Computed values

With r2SCAN+rVV10, we obtain for Sr2CaSe3 (Immm) a centroid of the Sr-projected phonon DOS of 122 cm-1, a centroid of the Ca-projected phonon DOS of 162 cm-1 and a centroid of the Se-projected phonon DOS of 125 cm-1.